We ran DFT (r2SCAN) on LiAcPu2N4 (Cmcm) and found that its magnetisation μ$_{0M}$ is 0.79 T and its spin polarization at the Fermi level is 100 %.

When Sc6AlSb2 (P-62m) is calculated with DFT (r2SCAN), the magnetisation μ$_{0M}$ is 0.32 T and the spin polarization at the Fermi level is -52 %.

We ran DFT (r2SCAN) on Sc6HfZr3 (P21/m) and found that its magnetisation μ$_{0M}$ is 0.091 T and its spin polarization at the Fermi level is -25 %.

When orthorhombic V$_3$Ti (Cmcm) is calculated with DFT (r2SCAN), the magnetisation μ$_{0M}$ is 0.28 T and the spin polarization at the Fermi level is -35 %.

When Y3AmS6 (P21/m) is calculated with DFT (r2SCAN), the magnetisation μ$_{0M}$ is 0.30 T.

When orthorhombic EuSbO$_2$Br (Cmcm) is calculated with DFT (r2SCAN), the magnetisation μ$_{0M}$ is 0.83 T.

We ran r²SCAN+rVV10 on KV5Te8 (C2/m) and found that its magnetisation μ$_{0M}$ is 0.32 T and its spin polarization at the Fermi level is 94 %.

When PdCr2Se4 (Fd-3m) is calculated with DFT (r2SCAN), the magnetisation μ$_{0M}$ is 0.41 T and the spin polarization at the Fermi level is 24 %.

We ran r²SCAN+U+rVV10 on LiV2I6 (C2) and found that its magnetisation μ$_{0M}$ is 0.20 T.

When orthorhombic V$_3$F$_{10}$ (Pmma) is calculated with r²SCAN+U, the magnetisation μ$_{0M}$ is 0.35 T and the spin polarization at the Fermi level is 100 %.

When V6FeAl (Pm-3) is calculated with DFT (r2SCAN), the magnetisation μ$_{0M}$ is 0.071 T and the spin polarization at the Fermi level is -3 %.

We ran DFT (r2SCAN) on monoclinic ReRb$_3$Br$_2$F$_6$ (C2/m) and found that its magnetisation μ$_{0M}$ is 0.067 T.

Experiment gives Fe0.625Ni0.375 (alloy) a saturation moment per atom of 1.914 μB (2 K, mean moment, mainly fcc). When orthorhombic Ni$_3$Fe$_5$ (Fmmm) is calculated with DFT (r2SCAN), the magnetisation μ$_{0M}$ is 2.06 T and the spin polarization at the Fermi level is -59 %.

We ran r²SCAN+rVV10 on ThPuCl6 (R-3) and found that its magnetisation μ$_{0M}$ is 0.29 T.

We ran DFT (r2SCAN) on Ba5Ga2Ge (I4/mcm) and found that its magnetisation μ$_{0M}$ is 0.063 T and its spin polarization at the Fermi level is 65 %.

When Ni2RhGa (I-4m2) is calculated with DFT (r2SCAN), the magnetisation μ$_{0M}$ is 0.38 T and the spin polarization at the Fermi level is -53 %.

When CoC4O4·6H2O (P21/c) is calculated with r²SCAN+U+rVV10, the magnetisation μ$_{0M}$ is 0.15 T.

We ran r²SCAN+rVV10 on triclinic C$_{28}$H$_{32}$Cl$_2$MnN$_8$O$_2$ (P$\bar{1}$) and found that its magnetisation μ$_{0M}$ is 0.082 T.

We ran r²SCAN+rVV10 on triclinic C$_{14}$H$_{18}$CuMo$_4$N$_{10}$O$_{13}$ (P$\bar{1}$) and found that its magnetisation μ$_{0M}$ is 0.019 T.

We ran DFT (r2SCAN) on orthorhombic PtPdEu (Imma) and found that its magnetisation μ$_{0M}$ is 1.41 T and its spin polarization at the Fermi level is 56 %.

When tetragonal Cu$_4$Ni$_{15}$Fe (P4/mmm) is calculated with DFT (r2SCAN), the magnetisation μ$_{0M}$ is 0.66 T and the spin polarization at the Fermi level is -61 %.

We ran DFT (r2SCAN) on cubic PtEuSi (P2$_1$3) and found that its magnetisation μ$_{0M}$ is 1.22 T and its spin polarization at the Fermi level is 68 %.

When monoclinic NpBaRb$_2$Se$_4$ (P2/m) is calculated with r²SCAN+rVV10, the magnetisation μ$_{0M}$ is 0.13 T.

We ran DFT (r2SCAN) on rhombohedral Mn$_4$YS$_8$ (R$\bar{3}$m) and found that its magnetisation μ$_{0M}$ is 0.22 T and its spin polarization at the Fermi level is 89 %.